First-principles data

r2SCAN+rVV10 run on RbHgTaBr6 (space group P-31c) finished: energy above the convex hull = 107 meV atom⁻¹, E_coh = 3.17 eV/atom, mass per unit volume = 4.69 g cm⁻³, heat of formation with spin-orbit effects included = -1.067 eV/atom
r²SCAN run on In2MnO8Pu (space group Cmmm) finished: energy above the convex hull = 99 meV atom⁻¹, E_coh = 4.91 eV/atom, mass per unit volume = 7.40 g cm⁻³, heat of formation with spin-orbit effects included = -2.118 eV/atom
r2SCAN+U run on O6VY3 (space group Cmc21) finished: energy above the convex hull = 82 meV atom⁻¹, mass per unit volume = 5.21 g cm⁻³
r2SCAN+U run on Cu4O9P2 (space group P-1) finished: energy above the convex hull = 6 meV atom⁻¹, mass per unit volume = 4.52 g cm⁻³
r2SCAN+rVV10 run on Cl7Rb3Tc (space group Cm) finished: energy above the convex hull = 90 meV atom⁻¹, E_coh = 3.42 eV/atom, mass per unit volume = 2.98 g cm⁻³
r2SCAN+rVV10 run on BiInTeS2 (space group P21/m) finished: energy above the convex hull = 110 meV atom⁻¹, E_coh = 3.22 eV/atom, mass per unit volume = 6.04 g cm⁻³, heat of formation with spin-orbit effects included = -0.389 eV/atom
r2SCAN+rVV10 run on CdI6Zr (space group P-31m) finished: energy above the convex hull = 34 meV atom⁻¹, E_coh = 2.90 eV/atom, mass per unit volume = 5.08 g cm⁻³, heat of formation with spin-orbit effects included = -0.880 eV/atom
r²SCAN run on HfO12P3Ta (space group R3c) finished: energy above the convex hull = 0.0 meV atom⁻¹, E_coh = 6.31 eV/atom, mass per unit volume = 4.28 g cm⁻³, heat of formation with spin-orbit effects included = -2.864 eV/atom